Computed values

Calculations on monoclinic Na₂YScSeS₃ in Pm with DFT-PBEsol yield a unit-cell volume (8 atoms) of 172.6 Å³ and a volume per atom of 21.58 Å³.
Calculations on hexagonal Ni₃AuN in P6₃/mmc with DFT-r2SCAN yield a unit cell volume (Z = 4) of 222.4 Å³.
With DFT-HSE06, we obtain for monoclinic Ga₄SiO₈ in C2/m a unit cell volume of 272.0 Å³, a number of atoms in the cell of 26 and a volume per atom of 10.46 Å³.
With r2SCAN+SOC, we obtain for tetragonal Ti₃Mo in P4/nmm a conventional cell volume of 133.3 Å³, a number of formula units Z of 2 and a volume per atom of 16.66 Å³.
With PET-OMat-S (machine-learned potential), we obtain for rhombohedral K₄CdAs₂ in R3̄m a unit-cell volume (hexagonal axes, Z = 3) of 830.8 Å³.
Calculations on rhombohedral CaCrF₆ in R3̄ with DFT-r2SCAN (remark: doubtful: two programs disagree under PBEsol) yield a volume of the unit cell (hexagonal axes, 24 atoms) of 343.6 Å³.
Calculations on orthorhombic LiPt₄Ni₂Pd₂ in Imm2 with DFT-r2SCAN yield a unit cell volume of 250.7 Å³, a number of atoms in the cell of 18 and a volume per atom of 13.93 Å³.
With PBE+D3(BJ), we obtain for Mg2Pb in Fm-3m a cell volume V (12 atoms) of 311.8 Å³.
Calculations on rhombohedral ordered Cd₀.₆Hg₀.₄Se₀.₂Te₀.₈ in R3m with DFT-HSE06 yield a unit-cell volume (hexagonal axes) of 1022 Å³, a number of atoms in the cell of 30 and a volume per atom of 34.05 Å³.
With DFT-PBEsol, we obtain for hexagonal ordered CdSe₀.₅S₀.₅ in P6₃mc a volume of the conventional unit cell (8 atoms) of 211.8 Å³ and a volume per atom of 26.48 Å³.
With r2SCAN+D4, we obtain for triclinic ordered PBr₀.₅Cl₃.₅ in P1 a volume of the unit cell of 307.2 Å³, a number of atoms in the cell of 10 and a volume per atom of 30.72 Å³.
With DFT-r2SCAN, we obtain for monoclinic W₂Nb₂C₃ in C2/m a conventional cell volume of 167.4 Å³ and a number of atoms in the cell of 14.
Calculations on tetragonal Ba₂SrZn in P4mm with MACE-MPA-0 (machine-learned potential) yield a unit-cell volume (4 atoms) of 183.2 Å³.
With DFT-PBEsol, we obtain for monoclinic AlB₅P₅As in Pm a unit-cell volume of 157.9 Å³ and a number of atoms in the cell of 12.
With MACE-MPA-0 (machine-learned potential), we obtain for orthorhombic Ir₃B₂ in Imma a cell volume of 236.5 Å³ and a number of atoms in the cell of 20.
With PBE+U, we obtain for monoclinic CrFePbO₅ in C2/m a unit cell volume of 539.8 Å³ and a number of atoms in the cell of 32.